DFT results

At the PBEsol level, the (0001) facet of intermetallic RhCu$_3$Ga$_3$ in P6$_3$/m (thickness t = 8.2 Å) shows a surface energy γ of 1.23 J/m^2. According to r2SCAN, the (0001) surface of RhSn in P-62m has a surface energy γ of 1.33 J/m^2. At the r²SCAN+U level, the (20$\bar{3}$) facet of lead titanium oxide Pb$_8$Ti$_8$O$_{23}$ in Pm (remark: may be polar) shows a surface energy γ of 0.86 J/m^2. According to r2SCAN, the (02-21) surface of AlPO4-31 in R-3 (ending in half a plane of O over O, half a plane of O and O) has a surface energy γ of 0.85 J/m^2. At the r2SCAN level, the (100) facet of intermetallic Pd$_5$Ag$_3$Au$_4$ in P$\bar{4}$m2 shows a surface energy γ of 1.40 J/m^2. At the r2SCAN level, the (100) facet of NaGdTaNbO$_7$ in Imma shows a surface energy γ of 1.28 J/m^2. At the HSE06 level, the (110) facet of intermetallic TiNb$_4$ in C2/m (thickness t = 13.0 Å) (remark: doubtful: it includes the strain energy of another functional's geometry) shows a surface energy γ of 2.48 J/m^2. According to r2SCAN, the (01$\bar{1}$5) facet of scandium zirconium oxide Sc$_3$ZrO in R3m has a surface energy γ of 1.37 J/m^2. According to r²SCAN+rVV10, the (201) facet of cesium zinc iodide CsZnI$_3$ in Cmc2$_1$ (remark: perhaps lowered by a distortion) has a surface energy γ of 0.24 J/m^2. At the r2SCAN level, the (10$\bar{1}$2) facet of cadmium titanium nitride CdTi$_3$N$_2$ in P6$_3$/mmc shows a surface energy γ of 1.86 J/m^2. According to LDA, the (10-10) surface of CoAl6Ge2 in P-62m (23.0 Å film) (remark: doubtful: it includes the strain energy of another functional's geometry) has a surface energy γ of 0.95 J/m^2. At the r2SCAN level, the (001) facet of palladium gold fluoride PdAuF$_4$ in C2/c (half a plane of Au termination above F) shows a surface energy γ of 0.37 J/m^2. According to r2SCAN, the (11$\bar{2}$0) facet of lanthanum chromium sulfide LaCr$_6$S$_8$ in R$\bar{3}$ (S termination above CrS) has a surface energy γ of 0.53 J/m^2. According to r2SCAN, the (131) facet of barium strontium oxide BaSr$_5$O$_6$ in C2/m (BaSr$_5$O$_6$ termination above BaSr$_5$O$_6$) has a surface energy γ of 0.57 J/m^2. At the r2SCAN level, the (113) facet of niobium gallium silicide NbGaSi in Fdd2 shows a surface energy γ of 1.88 J/m^2. At the r2SCAN level, the (100) facet of intermetallic Sr$_3$In$_{11}$ in Immm (Sr$_3$In$_{11}$ termination above Sr$_3$In$_{11}$) shows a surface energy γ of 0.55 J/m^2. According to r2SCAN, the (11$\bar{2}$3) facet of indium gallium oxide In$_3$GaO$_6$ in R$\bar{3}$ has a surface energy γ of 1.29 J/m^2. At the r2SCAN level, the (100) surface of Ba2LaRh in P4/nmm (6.1 Å film) shows a surface energy γ of 0.57 J/m^2. At the r²SCAN+rVV10 level, the (213) facet of silver iron indium telluride AgFe$_2$InTe$_4$ in I$\bar{4}$2m shows a surface energy γ of 0.49 J/m^2. At the r2SCAN level, the (312) surface of Nb6GaSn in Pm-3 shows a surface energy γ of 2.07 J/m^2. According to r2SCAN, the (110) facet of osmium gallium germanide Os$_3$Ga$_2$Ge$_3$ in P$\bar{4}$n2 (remark: may be polar) has a surface energy γ of 2.00 J/m^2. According to r2SCAN, the (110) surface of Ba2Al3Ge in Pmm2 has a surface energy γ of 0.77 J/m^2. At the r2SCAN level, the (010) surface of Cu2ZnSiS4 in Pmn21 (ending in Cu2S2 over SiS) shows a surface energy γ of 0.29 J/m^2. At the r2SCAN level, the (100) facet of Co$_{19}$Si$_8$B$_4$ in C2 shows a surface energy γ of 2.55 J/m^2.